Formula	Space group	System	Theory	Remark	Result
Cu₂ReCl₆	R-3	-	r2SCAN+rVV10	-	me* (DOS) 3.7 m_0; effective density of states in the conduction band at 300 K 1.8e+20 cm⁻³; separation between the lowest conduction band and the next one of the same spin 0.12 eV; hole effective mass mp* 4.0 m_0; density of states effective mass of holes 4.9 m_0; VB effective density of states at 300 K 2.7e+20 cm⁻³
Ca₂Zn(BO₃)₂	C2/m	-	DFT-r2SCAN	-	VB1–VB2 splitting 0.07 eV
MgHg2CdTe4	I-42m	electrons	r2SCAN + SOC	The undoped crystal's own electrons and holes change the coefficient by 10 μV/K or more up to 10¹⁸ per cm³ at 900 K, and the second set's often at heavier doping and lower temperature too. Those values hang on the gap, and on giving electrons and holes the same relaxation time. r2SCAN usually makes a gap too narrow. HSE06 gives these bands a gap of 0.85 eV	highest power factor normalised by the relaxation time at 300 K 0.94 ×10¹⁰ W/(m K² s); highest power factor normalised by the relaxation time at 600 K 4.2 ×10¹⁰ W/(m K² s); highest power factor normalised by the relaxation time at 900 K 11 ×10¹⁰ W/(m K² s)
Sc₃Ir₂Si₄	C2/m	-	DFT-r2SCAN	-	calculated Eg (with SOC) 0.00 eV